Computed values

| crystal | space group | system | functional | E_CBM − E_VBM of the bands used (HSE06+SOC) [eV] |
|---|---|---|---|---|
| MgLi6O4 | R-3m | temperature: 300, bands: hse06, carriers: holes, doping: 19 | r2SCAN's bands fitted to HSE06's (with spin-orbit coupling) | 6.87 |
| monoclinic sodium antimony disulfide | C2/c | temperature: 300, bands: hse06, carriers: holes, doping: 19 | r2SCAN's bands fitted to HSE06's (with spin-orbit coupling) | 1.51 |